Q: What does HSE give for an Ag vacancy defect (VAg) in CaAgBi (space group P6$_{3}$mc)?
A: The (−/0) defect level above the top of the valence band is 0.00 eV and the (−/0) defect level below the bottom of the conduction band is 0.13 eV.

Q: What does HSE give for interstitial Si in NaCa2Si3O8(OH) (space group P-1)?
A: The (−/0) defect level above the top of the valence band is 4.92 eV, the (−/0) defect level below the bottom of the conduction band is 1.84 eV, the (2−/−) defect level above the top of the valence band is 6.04 eV and the (2−/−) defect level below the bottom of the conduction band is 0.72 eV.

Task: estimate the HSE result for a native N interstitial (N$_\text{i}$) in Zn$_{2}$TaN$_{3}$ (space group Cmc2$_{1}$).
Answer: (3−/−) defect level above the top of the valence band 3.47 eV and (3−/−) defect level below the bottom of the conduction band 0.03 eV

Q: What does HSE give for a B vacancy defect (VB) in Sr$_{6}$ScAl(BO$_{3}$)$_{6}$ (space group R$\bar{3}$) (remark: further charges may be stable)?
A: The (+/2+) defect level above the top of the valence band is 0.74 eV, the (+/2+) defect level below the bottom of the conduction band is 6.15 eV, the (−/+) defect level above the top of the valence band is 2.29 eV, the (−/+) defect level below the bottom of the conduction band is 4.60 eV, the (3−/−) defect level above the top of the valence band is 3.34 eV and the (3−/−) defect level below the bottom of the conduction band is 3.55 eV.